DFT results

SrTiPd2 (space group P4/mmm) by DFT-r2SCAN -> E_hull 100 meV atom⁻¹, E_coh 4.15 eV atom⁻¹, DOS at E_F 0.72 per eV per atom, Sommerfeld parameter γ from the bare DOS at E_F 6.76 mJ/(mol K²), theoretical density 7.22 g/cc
MnCu6Au2 intermetallic (space group C2/m, #12) by DFT-r2SCAN -> E_hull 40 meV atom⁻¹, E_coh 3.78 eV atom⁻¹, DOS at E_F 0.32 per eV per atom, Sommerfeld parameter γ from the bare DOS at E_F 6.84 mJ/(mol K²), theoretical density 11.54 g/cc, DFT+SOC formation energy -0.071 eV atom⁻¹
Sr3Cu2Zn2Sb4 (strontium copper zinc antimonide) (space group P-3m1, #164) by r2SCAN+rVV10 -> E_hull 0.0 meV atom⁻¹, E_coh 3.33 eV atom⁻¹, DOS at E_F 0.02 per eV per atom, Sommerfeld parameter γ from the bare DOS at E_F 0.7 mJ/(mol K²), theoretical density 5.81 g/cc, DFT+SOC formation energy -0.724 eV atom⁻¹
Gd3Mg3HgIn2 intermetallic (space group P-62m, #189) by DFT-r2SCAN -> E_hull 0.0 meV atom⁻¹, E_coh 2.99 eV atom⁻¹, DOS at E_F 0.41 per eV per atom, Sommerfeld parameter γ from the bare DOS at E_F 8.73 mJ/(mol K²), theoretical density 7.06 g/cc, DFT+SOC formation energy -0.513 eV atom⁻¹